Within LDA (VWN)+SOC, PdIn2 in I4/mcm is found to have a D(E) averaged from about 0.4 eV below to about 0.4 eV above E_F of 0.401 states/eV per atom. AgBa₂SbO₆ in #87 was studied in r2SCAN, where its wavenumber ν̃ of the most intense IR line equals 595 cm^-1, its maximum IR mode intensity equals 3220 km/mol, its total IR intensity equals 8909 km/mol and its highest LO frequency of the IR-active modes equals 664 cm^-1. Within r2SCAN, Sn₂AuBa₂ in #12 is found to have an average volume of barium atoms by Bader partitioning of 30.5 Å³, an average volume of gold atoms by Bader partitioning of 33.7 Å³ and an average volume of tin atoms by Bader partitioning of 39.7 Å³. GeAs₂O₇ in #2 was studied in r2SCAN (remark: without LO-TO splitting), where its highest phonon wavenumber at q = 0 (without LO–TO splitting) equals 986 cm^-1. Within HSE06, a random solid solution of Cd₀.₁₂₅Ge₀.₈₇₅Se in #62 (remark: The cell didn't keep the structure that is given, since its atoms moved up to 1.0 Å from their sites, the atoms of one kind of site moved 0.71 Å together and it was strained by 10%, so its values are those of a distorted form) is found to have a separation between the VBM and the conduction-band edge close to wave vector (0, 0.38, 0) of 1.71 eV. Conduction electrons in Sn₃Bi₂Se₆ in #166 was studied in HSE06 + SOC, where its Seebeck coefficient at 900 K and a carrier concentration of 1e+18 cm⁻³ equals 93 μV K⁻¹, its Seebeck coefficient at 900 K and a carrier concentration of 1e+19 cm⁻³ equals 77 μV K⁻¹ and its Seebeck coefficient at 900 K and a carrier concentration of 1e+20 cm⁻³ equals -61 μV K⁻¹. Be₂KPH₂ in #63 was studied in r2SCAN, where its E_hull equals 0.0 meV atom⁻¹, its E_coh equals 3.18 eV per atom and its theoretical density equals 1.66 g/cm3. The (010) surface plane of Al₄RhRa in #63 was studied in r2SCAN (remark: perhaps lowered by a distortion), where its surface energy γ equals 0.3 J m⁻². Within r2SCAN, Co₃MnZrSc in #160 is found to have a bulk modulus K of 132 GPa. Within r2SCAN, the (110) surface plane of TiZr₃O in #221 (top layer ZrTiO, then 2 Zr) is found to have a vacuum work function of 3.0 eV. Within HSE06 + SOC, Fe3Al2Si3 in P-1 is found to have an intrinsic electron or hole concentration at 600 K of 2.6e+16 per cm³ and an intrinsic electron or hole concentration at 900 K of 1.2e+18 per cm³. Ga₅Co₂Hf in #139 was studied in r2SCAN, where its absolute value of the spin moment μ_S at the Co site (SOC included) equals 0.42 Bohr magnetons and its spin contribution to the total magnetic moment with SOC equals 0.67 μB per formula unit.